orthorhombic Zn2Gd [Imma, No. 74] | r2SCAN | volumetric mass density 7.93 g/cm³ | energy relative to the most stable decomposition products -41 meV atom⁻¹ | atomization energy per atom 2.73 eV/atom | D(E_F) 0.73 per eV per atom
tetragonal strontium fluorochloride (SrClF) [I41md, No. 109] | r2SCAN | volumetric mass density 3.78 g/cm³ | energy relative to the most stable decomposition products 113 meV atom⁻¹ | atomization energy per atom 4.82 eV/atom
tetragonal Be4LaKN4 [P4/nbm, No. 125] | r²SCAN+rVV10 | volumetric mass density 3.62 g/cm³ | energy relative to the most stable decomposition products -34 meV atom⁻¹ | atomization energy per atom 5.19 eV/atom
tetragonal AgNaI2 [P4/mmm, No. 123] | r2SCAN | volumetric mass density 5.20 g/cm³ | atomization energy per atom 2.48 eV/atom
monoclinic TiPdSr2O6 [C2/m, No. 12] | PBEsol | volumetric mass density 5.99 g/cm³
rhombohedral Eu2PBr [R-3m, No. 166] | r2SCAN | volumetric mass density 5.91 g/cm³ | energy relative to the most stable decomposition products -51 meV atom⁻¹ | atomization energy per atom 4.09 eV/atom | D(E_F) 0.36 per eV per atom
tetragonal PdTl2Cl4 [P4/mmm, No. 123] | r2SCAN | volumetric mass density 5.04 g/cm³ | energy relative to the most stable decomposition products -8 meV atom⁻¹ | atomization energy per atom 2.93 eV/atom
tetragonal PaON [P4/nmm, No. 129] | r²SCAN+D4 | volumetric mass density 11.02 g/cm³ | energy relative to the most stable decomposition products -188 meV atom⁻¹
monoclinic Bi2Au3K3 [C2/m, No. 12] | r²SCAN+rVV10 | volumetric mass density 7.11 g/cm³ | energy relative to the most stable decomposition products 37 meV atom⁻¹ | atomization energy per atom 2.78 eV/atom
cubic ZnPd2Li [Fm-3m, No. 225], no spin | r2SCAN | volumetric mass density 8.84 g/cm³ | atomization energy per atom 3.40 eV/atom | D(E_F) 0.17 per eV per atom
cubic BeRuMn2 [F-43m, No. 216] | r2SCAN | volumetric mass density 7.51 g/cm³ | atomization energy per atom 4.29 eV/atom | D(E_F) 0.47 per eV per atom
tetragonal AuCuK2Cl6 [I4/mmm, No. 139] | r²SCAN+rVV10 | volumetric mass density 3.67 g/cm³ | energy relative to the most stable decomposition products 20 meV atom⁻¹ | atomization energy per atom 3.08 eV/atom